When tetragonal SrZnF₄ [I4/mcm] is calculated with DFT (r2SCAN), the electron effective mass m* is 0.59 m0.